Computed values

According to GGA-PBEsol, KRbAg2O4 (space group Amm2) (at 7.5 GPa) has a lowest optical phonon at the zone centre (negative if imaginary) of -50.63 cm⁻¹.
According to r²SCAN, YRh2Pd3 (space group Cmmm) has a volume of 17 Å³ per atom.
According to r2SCAN+rVV10 with HSE06 band edges, the P4/nbm BaAl2Te4(100)/I4/mmm Ca4P2O(001) interface has a valence offset (film less substrate) of -1.42 eV and a conduction offset (film less substrate) of -1.44 eV.
According to r²SCAN, YNi12B6 (space group R-3m) has a reflectance (450 nm) of 47 %, a reflectance (550 nm) of 54 %, a reflectance (633 nm) of 58 % and a reflectance (650 nm) of 59 %.
At the MS2 level, AlMoSiN (space group P63mc) (remark: doubtful: it includes the strain energy of another functional's geometry) shows an energy of formation of 0.0 eV per atom.
Measurements on Pb2MnTeO6 (Fm-3m) find a density of 8.643 g/cm³ (cubic, single crystal, X-ray density). According to r2SCAN+U, Pb2MnTeO6 (space group Fm-3m) has an energy above hull of 27 meV/atom, a density of 8.66 g/cm³ and a formation energy with spin-orbit coupling of -1.404 eV/atom.
At the r²SCAN level, PtAu4 (space group I4/m) shows a states at the Fermi level per eV per atom of its element (Pt 5d) of 0.41 and a states at the Fermi level per eV per atom of its element (Au 5d) of 0.098.
At the r²SCAN level, Rb2F3 (space group Cmc21) shows a mean Bader charge (Rb) of 0.90 e and a mean Bader charge (F) of -0.60 e.
At the r²SCAN level, Lu3Ni7B2 (space group P63/mmc) shows a permittivity at 633 nm (ε1) of -5.3 and a permittivity at 633 nm (ε2) of 23.
At the r2SCAN+rVV10 level, Bi2Sn3Te6 (space group R-3m) shows an energy of formation of -0.3 eV per atom.
According to r2SCAN+rVV10, Rb2HfSe3 (space group Cmcm) has a field gradient Vzz (Rb) of -3.23 ×10²¹ V/m², a field gradient's asymmetry (Rb) of 0.99, a quadrupole coupling size (Rb) of 10.4 MHz, a highest NQR line (Rb) of 6.01 MHz, a field gradient Vzz (Hf) of 7.82 ×10²¹ V/m² and a field gradient's asymmetry (Hf) of 0.93.
According to r²SCAN, Rb2Li2SiO4 (space group P-1) has an elastic constant (C45) of -2.7 GPa, an elastic constant (C46) of -0.6 GPa and an elastic constant (C56) of -8.5 GPa.
At the r²SCAN level, MgGaAl (space group P-6m2) shows a unscreened plasma energy of free electrons of 9.08 eV, a least unscreened plasma energy over polarisations of 8.71 eV, a lowest plasmon of 13.86 eV, a plasmonic quality −ε1/ε2 at 633 nm of 0.78, a sunlight absorbed by an opaque piece of 16 % and a daylight through a 10 nm film of 11 %.
According to HSE06+SOC, holes in MoSeS (space group P-3m1) has a Seebeck coefficient at 600 K (doping 1e+18 per cm³) of 566 μV/K, a Seebeck coefficient at 600 K (doping 1e+19 per cm³) of 368 μV/K, a Seebeck coefficient at 600 K (doping 1e+20 per cm³) of 178 μV/K and a Seebeck coefficient at 600 K (doping 1e+21 per cm³) of 44 μV/K.
According to r2SCAN+rVV10, CaBi2 (space group Cmcm) has an elastic constant (C44) of 22.9 GPa, an elastic constant (C55) of 30.2 GPa and an elastic constant (C66) of 13.1 GPa.
Experiment gives Ag (Fm-3m) a bulk modulus of 101 GPa. According to r²SCAN, 3C-metallic silver has a bulk modulus of 105 GPa.